Hf8MoPt2 (C2/m) by r2SCAN → ħω_p 2.33 eV, square root of the mean-square Fermi velocity 2.80 ×10⁵ m/s, product of electrical resistivity ρ and carrier mean free path λ 27.5 ×10⁻¹⁶ Ω m², smallest principal plasma frequency 1.76 eV, maximum Drude plasma frequency 3.07 eV, resistivity scaling figure of merit ρλ for the best axis 17.0 ×10⁻¹⁶ Ω m²